First-principles data

- orthorhombic Bi2SiO5 (Cmc21, #36): r2SCAN+rVV10 unit cell volume (32 atoms) 438.4 Å³
- tetragonal Ca4MgIn5 (P4/mmm, #123): r2SCAN cell volume V 270.6 Å³, number of atoms in the cell 10
- CsCl-type YTl: PET-OMAD-S (machine-learned potential) cell volume V 52.04 Å³, number of formula units Z 1
- rhombohedral LaAg3S3 (R-3, #148): r2SCAN unit cell volume (hexagonal axes) 963.5 Å³, number of atoms in the cell 42, volume per atom 22.94 Å³
- cubic SnSiSe4 (F-43m, #216): MACE-MPA-0 (machine-learned potential) unit cell volume 1568 Å³, number of formula units Z 4, volume per atom 65.35 Å³
- rutile SnO2: r2SCAN0 unit cell volume (6 atoms) 70.68 Å³
- rhombohedral HgSn(BO3)2 (R-3, #148): r2SCAN cell volume V (hexagonal axes) 331.5 Å³, number of formula units Z 3
- rhombohedral BaSr2CaZr2Ti2O12 (R3m, #160): PBEsol volume of the unit cell (hexagonal axes) 787.2 Å³, number of formula units Z 3, volume per atom 13.12 Å³
- orthorhombic Mn4O2I3Br (Amm2, #38): r2SCAN volume of the conventional unit cell 506.2 Å³, number of formula units Z 2, volume per atom 25.31 Å³
- trigonal Ni4Cu5 (P-3m1, #164): r2SCAN+rVV10 conventional cell volume (9 atoms) 97.83 Å³, volume per atom 10.87 Å³
- rhombohedral Cs3BiTe3 (R3c, #161): PBE cell volume V (hexagonal axes, Z = 6) 2210 Å³
- rhombohedral Sc4In4Te7Se (R3m, #160): PBEsol cell volume (hexagonal axes) 1375 Å³, number of atoms in the cell 48, volume per atom 28.64 Å³
- hcp Pd (P63/mmc): PBE unit cell volume 30.74 Å³, number of atoms in the cell 2
- chalcopyrite MgSiP2 (I-42d, #122): PBEsol+D3(BJ) cell volume V (Z = 4) 322.8 Å³
- trigonal CsK8Br (P3m1, #156): optB86b-vdW unit cell volume (Z = 1) 663.7 Å³, volume per atom 66.37 Å³
- CuPtNi2Al4 (C2/m): HSE06 unit-cell volume 204.9 Å³, number of atoms in the cell 16
- tetragonal Ge2HfSnO6 (P4/mmm, #123): PBE cell volume 136.0 Å³, number of formula units Z 1
- tetragonal CsRbCd2SbAs (P4mm, #99): HSE06 unit-cell volume 201.8 Å³, number of formula units Z 1, volume per atom 33.63 Å³
- orthorhombic Mg3Zr4N7 (Cmmm, #65): r2SCAN+rVV10 volume of the unit cell 639.5 Å³, number of atoms in the cell 56
- orthorhombic NaZn2AlO4 (Pmn21, #31): HSE06 volume of the unit cell 192.2 Å³, number of formula units Z 2, volume per atom 12.01 Å³
- rhombohedral MgCd3S2Se2 (R3m, #160): HSE06 conventional cell volume (hexagonal axes) 503.4 Å³, number of formula units Z 3, volume per atom 20.97 Å³
- monoclinic Mg2As2S4BrCl (Cm, #8): HSE06 volume of the conventional unit cell 453.6 Å³, number of formula units Z 2
- fluorite-type CoSi2 (Fm-3m): PBE volume of the conventional unit cell 153.9 Å³, number of formula units Z 4
- NpPu6O12 (R-3): r2SCAN volume of the conventional unit cell (hexagonal axes, 57 atoms) 863.6 Å³, volume per atom 15.15 Å³